DFT results

Bi2MoO6 (Aea2, #41) by DFT-r2SCAN -> conventional cell volume 506.3 Å³, number of atoms in the cell 36
SrMgS2O8 (R-3, #148) by SevenNet-0 (machine-learned potential) -> volume of the conventional unit cell (hexagonal axes, Z = 3) 441.5 Å³, volume per atom 12.26 Å³
LaZrCo2Si2 (P-3m1, #164) by DFT-PBEsol -> cell volume V 103.3 Å³, number of atoms in the cell 6
Ba2CdCl6 (P21/c, #14) by r²SCAN+rVV10 -> conventional cell volume (Z = 2) 508.0 Å³
Cd3Ta2O8 (C2/c) by DFT-r2SCAN -> unit cell volume (Z = 4) 718.6 Å³
Ba2NiRuTe6 (P21212, #18) by DFT-r2SCAN -> unit cell volume 2529 Å³, number of atoms in the cell 80, volume per atom 31.61 Å³
CoTi2Si2 (P4/mbm, #127) by PET-OMat-S (machine-learned potential) -> unit-cell volume (Z = 2) 138.4 Å³
TiVSi (P4/nmm, #129) by DFT-r2SCAN -> unit cell volume 86.16 Å³, number of formula units Z 2, volume per atom 14.36 Å³
VCr2 (P21/m) by DFT-r2SCAN -> cell volume (6 atoms) 70.85 Å³
RuNi3Cu2Al4 (P3m1, #156) by DFT-PBE -> cell volume (10 atoms) 140.4 Å³
NiAuF6 (P-1, #2) by r²SCAN+U -> conventional cell volume (Z = 1) 100.2 Å³, volume per atom 12.52 Å³
AcGaSi (P-6m2, #187) by DFT-r2SCAN -> cell volume V 73.35 Å³, number of atoms in the cell 3
Cs2Ce2YS6 (C2/m) by r²SCAN+rVV10 -> cell volume V 709.7 Å³, number of formula units Z 2, volume per atom 32.26 Å³
ordered MoSe1.25S0.75 (Cm, #8) by GFN1-xTB (tight binding) -> unit cell volume (24 atoms) 460.7 Å³
Tl3Bi4O12 (R3) by DFT-r2SCAN -> cell volume V (hexagonal axes, Z = 3) 840.2 Å³
V2CrCu (P4/mmm, #123) by DFT (LDA) -> unit cell volume 47.18 Å³, number of atoms in the cell 4